{"compound": "BaCo₂F₆", "space_group": "No. 162", "method": "HSE06", "calculated band-gap energy [eV]": 5.08}
{"compound": "hexagonal Li₃Sb", "space_group": "No. 194", "experiment": "density 2.98 g/cm³ (α, X-ray density)", "method": "r2SCAN", "distance to the convex hull [meV atom⁻¹]": 0.0, "E_coh [eV atom⁻¹]": 2.56, "theoretical density [g/cm³]": 3.00, "ΔE_f with SOC [eV atom⁻¹]": -0.742}